HSE06 predicts that a fluorine substitutional on oxygen in Au2CaO4 (I4_1/a) (remark: further charges may be stable) has a (+/0) level relative to the valence band maximum of 2.04 eV, a (+/0) level's depth below the conduction band minimum of 1.31 eV, a (0/-) level relative to the valence band maximum of 2.90 eV and a (0/-) level's depth below the conduction band minimum of 0.45 eV.
r2SCAN+rVV10 gives R-3m Y2C(0001) on Fm-3m TiC(100), fit 2 a work of separation of 2.63 J/m2, a shortest nearest-neighbor distance across the interface of 2.54 Å and a contact potential difference V_CPD of -0.505 eV.